Simulation summary

orthorhombic Pd$_2$Mg (Pnma) by PET-OMat-S (machine-learned potential) → cell volume 189.2 Å³, number of formula units Z 4
rhombohedral InK$_2$AsI$_6$ (R3) by HSE → cell volume (hexagonal axes) 1314 Å³, number of atoms in the cell 30
δ-InNi (Pm$\bar{3}$m) by SevenNet-0 (machine-learned potential) → cell volume (Z = 1) 31.17 Å³
trigonal SnC$_5$Si$_2$ (P3m1) by PET-OMat-S (machine-learned potential) → cell volume 88.02 Å³, number of atoms in the cell 8
HfSH2 (R3m) by GGA-PBEsol → cell volume (hexagonal axes) 127.9 Å³, number of atoms in the cell 12
tetragonal S$_2$O$_5$F$_2$ (P$\bar{4}$2$_1$c) by r²SCAN+rVV10 → cell volume (36 atoms) 499.3 Å³
rhombohedral In$_3$RuMg$_2$ (R$\bar{3}$m) by SevenNet-0 (machine-learned potential) (remark: doubtful: it relaxed to a cell whose proportions differ from the given one's by over 8%) → cell volume (hexagonal axes, 18 atoms) 384.5 Å³, volume per atom 21.36 Å³
tetragonal CdSrSbF (P4/nmm) by PET-MAD-S 1.6 (machine-learned potential) → cell volume (Z = 2) 189.3 Å³, volume per atom 23.66 Å³
trigonal Zn$_2$Ni$_3$Mn (P$\bar{3}$m1) by GGA-PBEsol → cell volume (12 atoms) 138.0 Å³
orthorhombic SnZn$_2$AuSr (Imm2) by HSE → cell volume 228.5 Å³, number of atoms in the cell 10
hexagonal In$_2$CdN$_2$ (P6$_3$/mmc) by r²SCAN → cell volume 160.2 Å³, number of formula units Z 2, volume per atom 16.02 Å³
monoclinic InNi$_2$Mg$_2$ (C2/c) by r²SCAN → cell volume (20 atoms) 330.0 Å³
monoclinic GaSc$_4$YN$_6$ (P2/m) by GGA-PBEsol → cell volume (12 atoms) 138.0 Å³
cubic In$_4$PN$_3$ (P$\bar{4}$3m) by r²SCAN → cell volume (8 atoms) 142.7 Å³
monoclinic ZnMgO$_2$ (Cm) by SevenNet-0 (machine-learned potential) → cell volume 394.1 Å³, number of atoms in the cell 32
Y2FeC4 (Ibam) by r²SCAN → cell volume (Z = 4) 360.6 Å³
tetragonal GaIrRhLa$_2$ (P4/nmm) by r²SCAN → cell volume (Z = 2) 242.6 Å³
Si6Ge5C (C2) by PET-OMat-S (machine-learned potential) → cell volume (Z = 2) 467.3 Å³
monoclinic NiPd$_2$PtGe$_4$ (Pm) by PET-OMat-S (machine-learned potential) → cell volume 128.1 Å³, number of formula units Z 1
tetragonal Al$_5$Rh$_3$Ir$_2$ (P4/mmm) by r²SCAN → cell volume 132.8 Å³, number of formula units Z 1, volume per atom 13.28 Å³
rhombohedral TlBe$_2$BO$_3$F$_2$ (R32) by r²SCAN → cell volume (hexagonal axes) 335.6 Å³, number of formula units Z 3
C2H4B7N7 (Pm) by r²SCAN+rVV10 → cell volume 340.4 Å³, number of formula units Z 2
orthorhombic GaRh$_4$Y$_2$B$_3$C$_2$ (Amm2) by GGA-PBEsol → cell volume 315.9 Å³, number of atoms in the cell 24
cubic AuYNa$_2$I$_6$ (Fm$\bar{3}$m) by PET-MAD-S 1.6 (machine-learned potential) → cell volume 1693 Å³, number of atoms in the cell 40, volume per atom 42.33 Å³